Mg2Au3Zn2 [Cmmm]
functional: r2SCAN
colour CIELAB (L*): 92
colour CIELAB (a*): -1
colour CIELAB (b*): 0.00
colour CIELAB (C*): 1

CaLaPd [P21/c]
functional: r2SCAN
colour CIELAB (L*): 76
colour CIELAB (a*): 3
colour CIELAB (b*): 5
colour CIELAB (C*): 6

Y2Cu4InGe3 [P-4m2]
functional: r2SCAN
colour CIELAB (L*): 77
colour CIELAB (a*): -2
colour CIELAB (b*): 1
colour CIELAB (C*): 3

Ca2Au3Al2 [Cmcm]
functional: r2SCAN
colour CIELAB (L*): 77
colour CIELAB (a*): 3
colour CIELAB (b*): 4
colour CIELAB (C*): 5

YPtZn [Pnma]
functional: r2SCAN
colour CIELAB (L*): 76
colour CIELAB (a*): 2
colour CIELAB (b*): 3
colour CIELAB (C*): 3

LaPd12 [I4/mmm]
functional: r2SCAN
colour CIELAB (L*): 81
colour CIELAB (a*): 0.00
colour CIELAB (b*): 3
colour CIELAB (C*): 3